crystal & symmetry & method & result \\
\hline
Cd3TeO6 & P21/c & DFT-r2SCAN & conventional cell volume (20 atoms) 251.0 Å³; volume per atom 12.55 Å³ \\
Ga5AlIn2P6Sb2 & Cm, no. 8 & DFT-PBEsol & conventional cell volume (32 atoms) 751.9 Å³; volume per atom 23.50 Å³ \\